Simulation summary

| formula | case | method | remark | vertical defect level above E_v, charge state +1 to 0 [eV] | vertical charge transition level below the CBM, charge +1 to 0 [eV] | vertical defect level above E_v, charge state 0 to +1 [eV] | vertical charge transition level below the CBM, charge 0 to +1 [eV] |
|---|---|---|---|---|---|---|---|
| amorphous gallium-oxygen (40 at.% Ga and 60 at.% O) | sulfur on the oxygen site, arithmetic mean over sites | HSE | this method missed its lab check; a learned potential made the glass | 2.79 | 0.96 | 0.14 | 3.61 |